Simulation summary

orthorhombic TbNiAl4 (Cmcm, orthorhombic) was studied in r²SCAN, where its Drude plasma energy ħΩ_p equals 4.38 eV, its Fermi-surface rms average of vF equals 6.13 ×10⁵ m/s, its electrical resistivity times electron MFP equals 16.8 ×10⁻¹⁶ Ω m², its minimum plasma frequency equals 3.01 eV, its maximum plasma energy ħω_p equals 5.13 eV and its ρ × λ (best axis) equals 12.4 ×10⁻¹⁶ Ω m². Ca2Au2Ge (C2/c) was studied in r²SCAN, where its Drude plasma energy ħΩ_p equals 2.52 eV, its Fermi-surface rms average of vF equals 4.51 ×10⁵ m/s, its electrical resistivity times electron MFP equals 38.5 ×10⁻¹⁶ Ω m², its minimum plasma frequency equals 2.16 eV, its maximum plasma energy ħω_p equals 3.09 eV and its ρ × λ (best axis) equals 30.6 ×10⁻¹⁶ Ω m². Hf2Co2Pt2ZnAl (P-4m2) was studied in r²SCAN, where its Drude plasma energy ħΩ_p equals 3.31 eV, its Fermi-surface rms average of vF equals 4.83 ×10⁵ m/s, its electrical resistivity times electron MFP equals 22.5 ×10⁻¹⁶ Ω m², its minimum plasma frequency equals 3.29 eV, its maximum plasma energy ħω_p equals 3.33 eV and its ρ × λ (best axis) equals 22.3 ×10⁻¹⁶ Ω m². tetragonal SrMg2Au4 (I4/mmm, tetragonal) was studied in r²SCAN, where its Drude plasma energy ħΩ_p equals 5.11 eV, its Fermi-surface rms average of vF equals 9.29 ×10⁵ m/s, its electrical resistivity times electron MFP equals 18.8 ×10⁻¹⁶ Ω m², its minimum plasma frequency equals 4.81 eV, its maximum plasma energy ħω_p equals 5.26 eV and its ρ × λ (best axis) equals 17.7 ×10⁻¹⁶ Ω m².